Simulation summary

Zn2InAl3O8 [Cm]; MACE-MPA-0 (machine-learned potential); unit cell volume: 302.6 Å³; number of formula units Z: 2; volume per atom: 10.81 Å³
Si5Ge3 [P-43m]; Tersoff (force field); unit cell volume (8 atoms): 167.6 Å³
YAgS₂ [R3m]; PET-MAD-S 1.6 (machine-learned potential); cell volume (hexagonal axes, Z = 3): 284.5 Å³; volume per atom: 23.71 Å³
FrRbNa2OBr2 [I4mm]; DFT-LDA; unit-cell volume (14 atoms): 381.7 Å³
CaHf3N4 [P63/mmc]; DFT (r2SCAN); cell volume (16 atoms): 195.8 Å³
CuAl7 [C2/m]; DFT (PBEsol); cell volume V: 247.2 Å³; number of atoms in the cell: 16
Ni₂Pd₂Ti₃P₄ [Pm]; DFT (PBEsol); conventional cell volume (11 atoms): 153.3 Å³; volume per atom: 13.94 Å³
Sc4Zr3O12 [R-3]; DFT (r2SCAN); volume of the conventional unit cell (hexagonal axes): 686.9 Å³; number of atoms in the cell: 57
HfSi₅N₈ [R3̄m]; MACE-MPA-0 (machine-learned potential); conventional cell volume (hexagonal axes, Z = 3): 390.6 Å³
calcium carbide-I [I4/mmm]; MACE-MPA-0 (machine-learned potential); cell volume V: 98.18 Å³; number of atoms in the cell: 6
Zr₂TiKO₆ [P4/mmm]; DFT (PBEsol); volume of the conventional unit cell: 132.8 Å³; number of atoms in the cell: 10
FrPdO2 [Cmcm]; hybrid DFT (HSE06); conventional cell volume: 409.0 Å³; number of atoms in the cell: 16
MgHgH3F [Amm2]; DFT (r2SCAN); unit-cell volume: 143.8 Å³; number of atoms in the cell: 12
Tl₂GeS [I4̄2d]; PET-MAD-S 1.6 (machine-learned potential); conventional cell volume (Z = 4): 482.1 Å³
NbZrHf₂S₈ [Pm]; r2SCAN+D3(BJ); volume of the unit cell: 258.9 Å³; number of formula units Z: 1
GaIn₂AsSb₂ [P3m1]; DFT-LDA; volume of the conventional unit cell (6 atoms): 178.3 Å³
InCu₂BSe₄ [I4̄]; r2SCANh; unit cell volume: 328.6 Å³; number of atoms in the cell: 16
MoZnInF6 [P312]; MACE-MPA-0 (machine-learned potential); unit cell volume (Z = 1): 164.0 Å³; volume per atom: 18.22 Å³
Ga₄TeSSe₂ [P3m1]; PBEsol+D3; cell volume (8 atoms): 196.3 Å³
VCo [P2/m]; r2SCAN+rVV10; cell volume: 68.05 Å³; number of atoms in the cell: 6
VRh3 [P63/mmc]; r2SCAN+SOC; unit cell volume: 107.3 Å³; number of atoms in the cell: 8; volume per atom: 13.41 Å³
InAg₂BaSe₄ [I4̄2m]; MS0; unit cell volume (Z = 2): 439.9 Å³
Ti5Fe6Al [Immm]; DFT (r2SCAN); volume of the unit cell (Z = 2): 298.3 Å³; volume per atom: 12.43 Å³
Y2O3 [R-3c]; DFT (r2SCAN); cell volume V (hexagonal axes): 436.8 Å³; number of atoms in the cell: 30